Simulation summary

Q: What does PBEsol + SOC give for Ca3PtAl3Ge2 [P-62m]?
A: The resistivity at 300 K (a) is 27 μΩ cm and the resistivity at 300 K (c) is 40 μΩ cm.

Q: What does DFT (PBEsol) give for MnFe$_{3}$B$_{4}$ [Pmm2]?
A: The resistivity at 300 K (a) is 23 μΩ cm, the resistivity at 300 K (b) is 38 μΩ cm and the resistivity at 300 K (c) is 73 μΩ cm.

Q: What does r2SCAN meta-GGA give for Zr$_{4}$NiP [P4/mcc]?
A: The resistivity at 300 K (a) is 100 μΩ cm and the resistivity at 300 K (c) is 70 μΩ cm.

Task: estimate the DFT (PBEsol) result for Mn$_{3}$CrSe$_{8}$ [R-3m].
Answer: resistivity at 300 K (a) 89 μΩ cm and resistivity at 300 K (c) 380 μΩ cm